Simulation summary

With r2SCAN+U, we obtain for Cr₂NiCsO₈ (P1̄, #2) a 300 K effective density of valence-band states NV of 1.6e+20 cm⁻³, a splitting between the top valence band and the next same-spin band of 0.30 eV and a separation of the valence-band edges of the two spin channels of 0.30 eV.
Calculations on ZnCrO3 (C2/c) with r2SCAN+U yield an E_f of -1.9 eV/atom.